compound & space group & method & remark & magnetic moment [Bohr magnetons per atom] \\
\hline
CaMn$_{9}$Si$_{2}$ & I4$_{1}$/amd, No. 141 & DFT-PBE & - & 0.72 \\
NdIrGe & Pnma, No. 62 & DFT-PBE & 4f moments left out & 0.00 \\
NaPb$_{2}$IO$_{6}$ & Fm-3m, No. 225 & DFT-r2SCAN & - & 0.00 \\
P$_{14}$S$_{6}$ & Cm, No. 8 & r2SCAN+D4 & - & 0.00 \\
CsNaAg2Te2 & P-6m2 & r2SCAN+rVV10 & - & 0.00 \\
MgOH3F3 & R3c & DFT-PBE & - & 0.00 \\
hafnium titanate (HfTiO$_{4}$) & P2/c, No. 13 & DFT-r2SCAN & - & 0.00 \\
SnSeS & P-3m1, No. 164 & r2SCAN+rVV10 & - & 0.00 \\
CaPdGa & Pnma, No. 62 & DFT-r2SCAN & - & 0.00 \\
cesium tetrachloroaurate(III) (CsAuCl$_{4}$) & C2/c, No. 15 & r2SCAN+rVV10 & - & 0.00 \\
CdI2-type zirconium(IV) sulfide & - & DFT-PBE & - & 0.00 \\
FeTe & Amm2 & DFT-r2SCAN & - & 0.00 \\
Ge$_{2}$As$_{2}$Se$_{5}$ & P-3m1, No. 164 & optB86b-vdW & - & 0.00 \\
K2Fe4O7 & P-31m & r2SCAN+U & - & 0.00 \\
SrZnGe$_{2}$O$_{6}$ & C2/m, No. 12 & DFT-HSE06 & - & 0.00 \\
K$_{3}$Pt$_{3}$Sb$_{2}$ & R-3m, No. 166 & r2SCAN+rVV10 & - & 0.00 \\
VIBr2 & P-1 & r2SCAN+U+rVV10 & - & 0.00 \\
AcSbS & P4/nmm, No. 129 & DFT-r2SCAN & - & 0.00 \\
Zr$_{2}$PbC MAX phase & - & DFT-r2SCAN & - & 0.00 \\
In$_{2}$GaAlO$_{6}$ & P-6m2, No. 187 & DFT-HSE06 & - & 0.00 \\
lithium scandium tetrafluoride (LiScF$_{4}$) & I4$_{1}$/a, No. 88 & DFT-r2SCAN & - & 0.00 \\
SrMg$_{2}$Pd & Cmcm, No. 63 & DFT-r2SCAN & - & 0.00 \\
ThAuCd & P-62m, No. 189 & DFT-r2SCAN & - & 0.00 \\
lithium hexafluorohafnate (Li$_{2}$HfF$_{6}$) & P-31m, No. 162 & r2SCAN0 & - & 0.00 \\
LiPS$_{4}$ & C2/m, No. 12 & r2SCAN+rVV10 & - & 0.00 \\
monoclinic lithium barium orthophosphate & - & DFT-PBE & - & 0.00 \\
Ca2Nb2O7 & P21 & DFT-r2SCAN & - & 0.00 \\
Tl$_{2}$MnCr$_{2}$O$_{6}$ & Pnma, No. 62 & r2SCAN+rVV10 & - & 0.00 \\
TaNi$_{4}$ & I4/m, No. 87 & DFT-PBE & - & 0.00 \\
HgCd$_{2}$O$_{3}$ & C2, No. 5 & DFT-r2SCAN & - & 0.00 \\
MgH$_{2}$F$_{4}$ & P2$_{1}$/c, No. 14 & r2SCAN+rVV10 & - & 0.00 \\
FeAu2(CN)4 & C2/m & DFT-r2SCAN & - & 0.00 \\